Formula, Space group, Case, Method, Remark, Result
amorphous Fe73Si17Nb10, -, -, r2SCAN, a learned potential made the glass, material density 7.279 g/cm^3; mean coordination number 12.535; average nearest-neighbor bond length 2.614 angstrom; energy of formation from the elements -0.036 eV per atom
Cu2AlBSe4, I-4, for T = 600 K, r2SCAN, -, cubic anharmonic force as a percentage of the harmonic force at classical thermal displacements 25; four-phonon percentage of the total scattering rate of heat-carrying phonons 16; tunnelling contribution as a percentage of thermal conductivity 8